DFT results

Sn$_{9}$Pb$_{3}$O$_{16}$ (C222, no. 21) by DFT-PBEsol => volume of the unit cell 976.2 Å³, number of formula units Z 2
KC (P$\bar{6}$2m, no. 189) by PET-MAD-S 1.6 (machine-learned potential) => volume of the conventional unit cell 287.3 Å³, number of formula units Z 6
Ba$_{2}$ZnAsBi (Ima2, no. 46) by MACE-MPA-0 (machine-learned potential) => volume of the unit cell (20 atoms) 699.3 Å³
HgSn$_{4}$SeTe$_{4}$ (I4mm, no. 107) by PET-OMAD-S (machine-learned potential) => cell volume V (20 atoms) 585.0 Å³
Zr$_{3}$V$_{3}$N (Fd$\bar{3}$m, no. 227) by DFT-r2SCAN => cell volume V (Z = 16) 1808 Å³, volume per atom 16.14 Å³
Y$_{2}$HfSiO$_{7}$ (Cm, no. 8) by MACE-MPA-0 (machine-learned potential) => unit cell volume 328.1 Å³, number of formula units Z 2, volume per atom 14.92 Å³
LiCuAl2Se4 (I-42m) by DFT-r2SCAN => cell volume (16 atoms) 355.6 Å³
Sc2CS (P63/mmc) by vdW-DF-cx => volume of the conventional unit cell (8 atoms) 120.7 Å³, volume per atom 15.08 Å³